DFT results

With DFT (r2SCAN), we obtain for monoclinic PbN₃Cl [P2₁/m, no. 11] (remark: doubtful) an electron band mass of 0.71 m_0.
With r²SCAN+rVV10, we obtain for RbAcVS4 [P21/m] an electron band mass of 18.00 m_0.
With r²SCAN+D3(BJ), we obtain for C$_7$H$_4$NiO$_2$S$_7$ [C2/c] (at 1 GPa) an electron band mass of 3.78 m_0.
With r²SCAN+U, we obtain for the barium chromium tungsten oxide Ba$_3$Cr$_2$WO$_9$ [P6$_3$/mmc] an electron band mass of 1.80 m_0.
With r²SCAN+U, we obtain for Mg2CrNb2O8 [C2/c] an electron band mass of 6.40 m_0.
With DFT-PBEsol, we obtain for triclinic Cu₂Al₂TeSeS₂ [P1, no. 1] an electron band mass of 0.18 m_0.
With OFR2, we obtain for KNaSr2Cl6 [R3] an electron band mass of 0.45 m_0.
With r²SCAN+U, we obtain for BaYCuCoO5 [P4/nmm] an electron band mass of 0.99 m_0.
Calculations on C$_{10}$H$_{10}$O$_4$ [P$\bar{1}$] with r²SCAN+rVV10 yield an electron band mass of 4.30 m_0.
Calculations on Na2Ir(OH)6 [P-1] with r²SCAN+rVV10 yield an electron band mass of 44.00 m_0.
With DFT-PBEsol, we obtain for the cadmium hafnium fluoride CdHfF$_6$ [R$\bar{3}$] an electron band mass of 0.62 m_0.
Calculations on the sodium silver manganese bromide NaAgMnBr$_4$ [Imma] with r²SCAN+U+rVV10 yield an electron band mass of 0.35 m_0.
Calculations on ZnCN$_2$ [R$\bar{3}$m] with DFT (LDA) yield an electron band mass of 0.74 m_0.
Calculations on PbSe$_2$O$_6$ [P2$_1$/c] with DFT (r2SCAN) yield an electron band mass of 0.74 m_0.
With DFT (r2SCAN), we obtain for the palladium zirconium fluoride PdZrF$_6$ [R$\bar{3}$] an electron band mass of 36.00 m_0.
With DFT (r2SCAN), we obtain for TlRu(SO4)2 [C2/m] an electron band mass of 43.00 m_0.
With HSEsol, we obtain for PbCuAgSiTe$_4$ [I$\bar{4}$] (remark: doubtful) an electron band mass of 0.65 m_0.
With HSE06 with spin-orbit coupling where it matters, over all directions, we obtain for the magnesium titanium sulfide Mg$_2$TiS$_4$ [Cmmm] an electron band mass of 0.60 m_0.
Calculations on the barium tin oxide Ba$_2$Sn$_3$O$_8$ [C2/m] with DFT (r2SCAN) yield an electron band mass of 0.39 m_0.
With DFT (r2SCAN), we obtain for the calcium copper oxide CaCu$_2$O$_2$ [I4$_1$/amd] an electron band mass of 0.27 m_0.
With HSE06 with spin-orbit coupling where it matters, over all directions, we obtain for AlSi$_4$C$_4$N [Pmc2$_1$] an electron band mass of 0.46 m_0.
With DFT (LDA), we obtain for the cesium aluminum telluride CsAlTe$_2$ [C2/c] an electron band mass of 0.69 m_0.
Calculations on the magnesium zinc oxide Mg$_2$Zn$_5$O$_7$ [R3m] with DFT-PBEsol yield an electron band mass of 0.20 m_0.
Calculations on EuP6N12H4 [Fmm2] with DFT (r2SCAN) yield an electron band mass of 0.89 m_0.